Simulation summary

Q: What does r2SCAN+rVV10 give for C8H18Cl4Si2 (P-1)?
A: The volume of the unit cell is 359.7 Å³, the number of formula units Z is 1 and the volume per atom is 11.24 Å³.

Q: What does r2SCAN+rVV10 give for C2H6Zn (P21/c)?
A: The volume of the unit cell is 330.4 Å³ and the number of atoms in the cell is 36.

Q: What does r2SCAN+rVV10 give for TaNS (P63mc)?
A: The volume of the conventional unit cell is 99.36 Å³ and the number of atoms in the cell is 6.

Q: What does rev-vdW-DF2 give for PbSeS (P-4m2)?
A: The unit cell volume is 168.7 Å³, the number of formula units Z is 2 and the volume per atom is 28.12 Å³.

Task: estimate the PET-OMAD-S (machine-learned potential) result for Hf4GaSnN2 (P-6m2).
Answer: unit cell volume 125.9 Å³ and number of atoms in the cell 8

Q: What does DFT (r2SCAN) give for calcium strontium orthosilicate (SrCaSiO4) (Pnma)?
A: The volume of the unit cell is 418.6 Å³ and the number of formula units Z is 4.

Task: estimate the HSE12s result for InGa2B2Sb5 (R3m).
Answer: cell volume V (hexagonal axes, 30 atoms) 761.9 Å³

Q: What does r2SCAN+D3(BJ) give for BiNS2F6 (Cmmm)?
A: The cell volume V (20 atoms) is 336.5 Å³ and the volume per atom is 16.83 Å³.

Task: estimate the DFT (r2SCAN) result for TiIr (Cmmm).
Answer: unit cell volume (Z = 4) 118.7 Å³ and volume per atom 14.84 Å³

Task: estimate the DFT (r2SCAN) result for MgHg5S2Te4 (P3m1).
Answer: volume of the unit cell 383.7 Å³, number of formula units Z 1 and volume per atom 31.97 Å³

Q: What does DFT-PBEsol give for CoNiAl2 (P4/mmm)?
A: The cell volume V (Z = 1) is 45.93 Å³.

Q: What does PET-OMAD-S (machine-learned potential) give for HfTi3AlN3 (P-6m2)?
A: The volume of the conventional unit cell is 187.2 Å³, the number of atoms in the cell is 16 and the volume per atom is 11.70 Å³.

Q: What does DFT-PBE give for GaAlNAs (P3m1)?
A: The cell volume V is 68.46 Å³ and the number of formula units Z is 1.

Task: estimate the DFT-PBEsol result for LaHf2N3 (Immm).
Answer: conventional cell volume 167.6 Å³ and number of atoms in the cell 12

Q: What does PBE+D3(BJ) give for TaWSe4 (P-3m1)?
A: The cell volume V is 247.0 Å³, the number of atoms in the cell is 12 and the volume per atom is 20.59 Å³.

Q: What does DFT (r2SCAN) give for CaBiO2I (Cmcm)?
A: The volume of the conventional unit cell (20 atoms) is 434.6 Å³.